First-principles data

- Sc3NbP2 (space group Pmc21): r²SCAN V/N 17.8 Å³ per atom
- BiCoO(AsO4) (space group P-1), at 300 K: r2SCAN+U median free path ℓ of the phonons that carry heat 41 nm, median group velocity of heat-carrying phonons 2.2 km s⁻¹, median heat-carrier lifetime 15 ps
- ZrRu5Ga4 (space group P4/mmm): r²SCAN second-order elastic constant C11 338 GPa, second-order elastic constant C12 143 GPa, second-order elastic constant C13 153 GPa, second-order elastic constant C33 353 GPa, second-order elastic constant C44 92.1 GPa, second-order elastic constant C66 105 GPa
- BiAl(BO3)2 (space group C2): r²SCAN Kurtz–Perry effective second-harmonic generation coefficient d_KP 2.22 pm/V, maximum second-order NLO coefficient d for co-polarized fundamental and SH waves 3.33 pm/V, Miller's ratio 0.289 pm/V
- BaCaSn (space group Pnma): r²SCAN second-order elastic constant C44 25.9 GPa, second-order elastic constant C55 17.9 GPa, second-order elastic constant C66 24.1 GPa
- Mn3Pd3Au2 (space group Cmmm): r²SCAN bulk elastic modulus 144 GPa
- Ti2Pd8P (space group Immm): r²SCAN imaginary dielectric function ε_2 (interband only) at 3 eV 21, imaginary dielectric function ε_2 (interband only) at 5 eV 7.8
- ZnMoF5 (space group P21/c): r2SCAN+U logarithmic volume derivative of the magnetic moment 0.00, incompressibility K 14.3 GPa
- Sc6Zn2CO (space group Fm-3m): r²SCAN Bader partial charge averaged over Sc sites 1.46 e, Bader partial charge averaged over Zn sites -2.39 e, Bader partial charge averaged over C sites -2.39 e, Bader partial charge averaged over O sites -1.57 e
- ordered UGe1.5Si1.5 (space group Pmmm): r²SCAN bulk elastic modulus 99 GPa
- V2MoSiO6 (space group P1): r2SCAN+U hydrostatic pressure coefficient of the energy gap -8.2 meV/GPa, computed hydrostatic deformation potential of the gap (dE_g/dlnV) 1.80 eV, computed dE_g^dir/d ln V 1.54 eV, logarithmic volume derivative of the magnetic moment 0.47, incompressibility K 221 GPa
- CGeSi3 (space group R3m): r²SCAN (remark: without LO-TO splitting) maximum zone-center phonon frequency (no LO-TO splitting) 748 cm-1